[WC] CoIn2Cu (space group P4/mmm) (remark: not the ground state): net magnetisation per formula unit = 0.72 Bohr magnetons
[r²SCAN+rVV10] La2RhN3 (space group Immm): net magnetisation per formula unit = 0.00 Bohr magnetons
[r²SCAN] O2Sc6SiZn (space group Fm-3m): net magnetisation per formula unit = 0.00 Bohr magnetons
[r²SCAN+U] copper iron oxide CuFe2O4 (space group Pnma): net magnetisation per formula unit = 0.00 Bohr magnetons
[r²SCAN] Mn2PtNi intermetallic (space group Cmmm) (remark: another spin order may be lower): net magnetisation per formula unit = 8.96 Bohr magnetons
[PBEsol] YSn2 (space group I41/amd): net magnetisation per formula unit = 0.00 Bohr magnetons
[AM05] Ag3Co3Sn2 intermetallic (space group P4mm) (remark: another spin order may be lower): net magnetisation per formula unit = 3.65 Bohr magnetons
[r²SCAN] LiAl2 (space group P63/mmc): net magnetisation per formula unit = 0.00 Bohr magnetons
[HSEsol] AlAs3CdSi (space group P2_1): net magnetisation per formula unit = 0.00 Bohr magnetons
[r²SCAN+D4] Cl6N3Nb4Ti2 (space group C2/m): net magnetisation per formula unit = 0.00 Bohr magnetons
[HSE06+D3] Al4GeP4S (space group P3m1): net magnetisation per formula unit = 0.00 Bohr magnetons
[r²SCAN] Gd3MgRu2 (space group P4/mmm): net magnetisation per formula unit = 21.62 Bohr magnetons